r2SCAN+rVV10 with HSE06 band edges predicts that tetragonal Ba4As2O(001) with an orthorhombic Sb2Se3(100) overlayer has a valence band offset of Sb2Se3 with respect to Ba4As2O of -1.06 eV and a conduction band offset of Sb2Se3 with respect to Ba4As2O of -0.85 eV. r2SCAN+rVV10 gives amorphous Si51Ge25Sr24 oxide (remark: a learned potential made the glass) an optical dielectric constant of 2.55 and a static relative permittivity of 6.74. r2SCAN predicts that CaO3Sb (R3, rhombohedral) has a formation energy per atom of -2.21 eV/atom. r2SCAN+rVV10 gives Nb3S4 (R-3, rhombohedral) a theoretical E_gap of 0.00 eV. When Nb3S4 (P63/m) is measured, the band gap is 0 eV (a metal, no gap). r2SCAN gives a (001)-oriented surface of AuSc2 (Pnma, orthorhombic) a surface energy γ of 1.51 J m⁻². r2SCAN gives CaO6SbSr2 (P21/c, monoclinic) an occupation n_5s per Sb atom of 0.6, a normalized first moment of the occupied Sb 5s projected density of states about E_F of -6.91 eV, an occupation n_5p per Sb atom of 1.0, a normalized first moment of the occupied Sb 5p projected density of states about E_F of -3.77 eV, an occupation n_2p per O atom of 5.2 and a normalized first moment of the occupied O 2p projected density of states about E_F of -1.56 eV. PET-OMat-S (machine-learned potential) gives BiCo2MgO6 (R3, rhombohedral) a compression modulus of 133 GPa. r2SCAN+rVV10 predicts that Cs2KI3 (P-3m1) has a second-order elastic constant C11 of 18.2 GPa, a second-order elastic constant C12 of 6.3 GPa, a second-order elastic constant C13 of 10.6 GPa, a second-order elastic constant C33 of 16.3 GPa, a second-order elastic constant C44 of 10.6 GPa and a second-order elastic constant C14 of 5.7 GPa. PBEsol gives HgMg2Se5Zn2 (I-4m2, tetragonal) (at 1 GPa) a frequency of the lowest Γ-point optical mode (negative values denote imaginary frequencies) of 26.51 cm-1. r2SCAN gives Ba2GaPd4Sn (P-3m1, trigonal) a formation energy per atom of -0.71 eV/atom. r2SCAN+rVV10 predicts that CuTiZr2 (P4/mmm, tetragonal) has an average volume per atom of 18.5 Å³/atom. r2SCAN predicts that As4CoZr2 (P-4m2, tetragonal) has a frequency of the lowest Γ-point optical mode (negative values denote imaginary frequencies) of 89.01 cm-1.